DFT results

Compound & Symmetry & Functional & Result \\
\hline
trigonal TaMoSSe3 & #156 & rev-vdW-DF2 & volume of the conventional unit cell (6 atoms) 123.6 Å³ \\
rhombohedral AgNaCl2 & #166 & GGA-PBEsol & volume of the conventional unit cell (hexagonal axes) 252.8 Å³; number of atoms in the cell 12 \\
monoclinic Ir3Si5 & #14 & r²SCAN & volume of the conventional unit cell 945.9 Å³; number of atoms in the cell 64; volume per atom 14.78 Å³ \\
monoclinic Ca3GeSe2S2 & #9 & r²SCAN & volume of the conventional unit cell (Z = 4) 787.8 Å³ \\
MnBe & Pm-3m & GGA-PBE & volume of the conventional unit cell (Z = 1) 19.88 Å³; volume per atom 9.940 Å³ \\
tetragonal TlGaO2 & #122 & r²SCAN & volume of the conventional unit cell (Z = 4) 255.7 Å³ \\
tetragonal TiPd2Cu & #139 & HSE06 & volume of the conventional unit cell (Z = 2) 112.7 Å³ \\
tetragonal Zn3As2 (zinc arsenide) & #137 & r²SCANh & volume of the conventional unit cell 811.6 Å³; number of formula units Z 8 \\
tetragonal W2RuPt & #123 & HSE06 & volume of the conventional unit cell (4 atoms) 59.09 Å³; volume per atom 14.77 Å³ \\
SiC & R-3m & GGA-PBE & volume of the conventional unit cell (hexagonal axes, 12 atoms) 133.1 Å³; volume per atom 11.09 Å³ \\
rhombohedral Li2CaPbBr6 & #146 & PET-OMAD-S (machine-learned potential) & volume of the conventional unit cell (hexagonal axes, Z = 3) 833.9 Å³ \\
monoclinic AlVTe2O8 & #14 & PBE+U & volume of the conventional unit cell 672.0 Å³; number of atoms in the cell 48; volume per atom 14.00 Å³ \\
monoclinic GeSi3 & #11 & CHGNet 0.3.0 (machine-learned potential) & volume of the conventional unit cell 170.2 Å³; number of formula units Z 2 \\
tetragonal ScV4Mn5 & #123 & r²SCAN & volume of the conventional unit cell (10 atoms) 146.0 Å³ \\
Ba2NiSeO6 & P63mc & r²SCAN+U & volume of the conventional unit cell (Z = 2) 264.6 Å³ \\
monoclinic Zr2Fe & #12 & r²SCAN & volume of the conventional unit cell 230.5 Å³; number of atoms in the cell 12 \\
tetragonal MgCdS2 & #141 & GGA-PBEsol & volume of the conventional unit cell 299.2 Å³; number of formula units Z 4 \\
CaHfN2 & R-3m & GGA-PBE & volume of the conventional unit cell (hexagonal axes, 12 atoms) 158.0 Å³ \\
wurtzite GaAs & P63mc & PBEsol+D3 & volume of the conventional unit cell (4 atoms) 90.57 Å³ \\
CsNa2Bi & Pmmn & PET-OMAD-S (machine-learned potential) & volume of the conventional unit cell 316.5 Å³; number of formula units Z 2 \\
monoclinic KCoSi2O6 & #15 & r²SCAN & volume of the conventional unit cell 457.6 Å³; number of atoms in the cell 40 \\
MgCdVO4 & Cm & r²SCAN & volume of the conventional unit cell (14 atoms) 171.7 Å³ \\
rhombohedral Pt2Pb5 & #166 & r²SCAN+rVV10 & volume of the conventional unit cell (hexagonal axes) 555.2 Å³; number of formula units Z 3 \\
PtNi3 & Cmmm & PW91 & volume of the conventional unit cell 98.23 Å³; number of formula units Z 2 \\
monoclinic TaZr3Si4 & #6 & GGA-PBE & volume of the conventional unit cell 274.6 Å³; number of formula units Z 2 \\
3R-tungsten disulfide & - & optB88-vdW & volume of the conventional unit cell (hexagonal axes, 9 atoms) 164.6 Å³; volume per atom 18.28 Å³ \\
orthorhombic SrSiO3 (strontium metasilicate) & #19 & GGA-PBE & volume of the conventional unit cell (Z = 4) 294.8 Å³ \\
rhombohedral LuBiO2 & #166 & r²SCAN & volume of the conventional unit cell (hexagonal axes) 210.1 Å³; number of formula units Z 3 \\
monoclinic Si3CGe2 & #8 & PET-OMat-S (machine-learned potential) & volume of the conventional unit cell 417.8 Å³; number of formula units Z 4 \\
trigonal Co2Al2Si & #164 & r²SCAN & volume of the conventional unit cell (5 atoms) 63.33 Å³ \\
Ca2Pd5Cu2In & P4/mbm & r²SCAN & volume of the conventional unit cell 344.8 Å³; number of formula units Z 2 \\
tetragonal Li2CrN2 & #115 & r²SCAN & volume of the conventional unit cell (5 atoms) 46.20 Å³ \\